DFT results

Task: estimate the PBEsol+DMFT result for TaTiW4 (C2/m).
Answer: electronic heat capacity coefficient 9.504 mJ/(mol K²)

Task: estimate the PBEsol+DMFT result for Ni6N (P-31m).
Answer: electronic heat capacity coefficient 23.429 mJ/(mol K²)

Q: What does PBEsol+DMFT give for TiPtGe (Pnma) (fixed TiNiGe cell)?
A: The electronic heat capacity coefficient is 0.864 mJ/(mol K²).

Task: estimate the PBEsol+DMFT result for SrCo2As2 (I4/mmm).
Answer: electronic heat capacity coefficient 26.835 mJ/(mol K²)

Q: What does PBEsol+DMFT give for Co4Ag (R-3m) (fixed Co4Cu cell)?
A: The electronic heat capacity coefficient is 45.175 mJ/(mol K²).

Q: What does PBEsol+DMFT give for CoNiW2P4 (P-3m1)?
A: The electronic heat capacity coefficient is 7.784 mJ/(mol K²).

Q: What does PBEsol+DMFT give for V4PdZn (P4/mmm)?
A: The electronic heat capacity coefficient is 22.050 mJ/(mol K²).

Task: estimate the PBEsol+DMFT result for Co4Pd (R-3m).
Answer: electronic heat capacity coefficient 97.30 mJ/(mol K²)

Task: estimate the PBEsol+DMFT result for Ta3Ru (P4/mmm).
Answer: electronic heat capacity coefficient 3.880 mJ/(mol K²)

Q: What does PBEsol+DMFT give for Ru5Pt3 (C2/m) (on the lattice of Fe5Pt3)?
A: The electronic heat capacity coefficient is 20.152 mJ/(mol K²).

Task: estimate the PBEsol+DMFT result for the (0001) surface of Co2AlGe2 (P-3m1) (9.4 Å film).
Answer: electronic heat capacity coefficient 4.975 mJ/(mol K²)

Q: What does PBEsol+DMFT give for Rh5Ni3 (I-4m2)?
A: The electronic heat capacity coefficient is 61.280 mJ/(mol K²).

Task: estimate the PBEsol+DMFT result for CdRhNiIn (F-43m).
Answer: electronic heat capacity coefficient 8.876 mJ/(mol K²)

Task: estimate the PBEsol+DMFT result for Ir2NiSi2 (P3m1).
Answer: electronic heat capacity coefficient 10.690 mJ/(mol K²)

Task: estimate the PBEsol+DMFT result for a (100) surface slab of CaCo2P2 (ca. 8 Å thick, in the ordered crystal's own setting, outermost Ca sites occupied by Ba).
Answer: electronic heat capacity coefficient 10.070 mJ/(mol K²)

Task: estimate the PBEsol+DMFT result for Rh2PdPtO4 (P2/m) (remark: doubtful: differences from other cells or methods may come from unequal k-meshes, smearings or other settings).
Answer: electronic heat capacity coefficient 4.992 mJ/(mol K²)

Task: estimate the PBEsol+DMFT result for RuCu5 (Pm).
Answer: electronic heat capacity coefficient 8.148 mJ/(mol K²)

Task: estimate the PBEsol+DMFT result for a (110) surface slab of Co4Ni (~8 Å thick ({210} of the parent cubic lattice)).
Answer: electronic heat capacity coefficient 124.95 mJ/(mol K²)

Q: What does PBEsol+DMFT give for W3VSi4 (Pmmm)?
A: The electronic heat capacity coefficient is 13.512 mJ/(mol K²).

Task: estimate the PBEsol+DMFT result for Ni4In3Sn2Sb (P3m1) ((0001) biaxial strain, ε∥ = -3.6%, ε⊥ = 0).
Answer: electronic heat capacity coefficient 8.72 mJ/(mol K²)

Q: What does PBEsol+DMFT give for Zr2RuSi2 (Immm)?
A: The electronic heat capacity coefficient is 6.730 mJ/(mol K²).

Q: What does PBEsol+DMFT give for FeCu2Al4(0001) (R-3m) (slab thickness = 6.6 Å)?
A: The electronic heat capacity coefficient is 8.813 mJ/(mol K²).

Task: estimate the PBEsol+DMFT result for ZnNiP (I4/mmm) (fixed MgNiP cell).
Answer: electronic heat capacity coefficient 2.391 mJ/(mol K²)

Q: What does PBEsol+DMFT give for Ti2Si (I4/mcm)?
A: The electronic heat capacity coefficient is 4.077 mJ/(mol K²).

Q: What does PBEsol+DMFT give for NbNi(110) (P4/mmm) (slab thickness = 5.7 Å)?
A: The electronic heat capacity coefficient is 6.406 mJ/(mol K²).

Q: What does PBEsol+DMFT give for VWMo2Si8(010) (Cmm2) (slab thickness = 3.9 Å)?
A: The electronic heat capacity coefficient is 44.86 mJ/(mol K²).

Task: estimate the PBEsol+DMFT result for CoAg5Al (I4mm).
Answer: electronic heat capacity coefficient 83.51 mJ/(mol K²)

Q: What does PBEsol+DMFT give for W2Fe3As (P63/mmc) (fixed W2Fe3P cell)?
A: The electronic heat capacity coefficient is 29.736 mJ/(mol K²).

Q: What does PBEsol+DMFT give for RbCoSe2 (I-4m2)?
A: The electronic heat capacity coefficient is 9.692 mJ/(mol K²).

Task: estimate the PBEsol+DMFT result for Sr2CuO2F2 (Fmmm) (remark: doubtful: the run may have ended in a false, metastable or unconverged electronic or spin state).
Answer: electronic heat capacity coefficient 3.633 mJ/(mol K²)

Task: estimate the PBEsol+DMFT result for NiPtCu6 (P4/nmm).
Answer: electronic heat capacity coefficient 6.144 mJ/(mol K²)

Q: What does PBEsol+DMFT give for WRu2Al (P4/mmm)?
A: The electronic heat capacity coefficient is 5.764 mJ/(mol K²).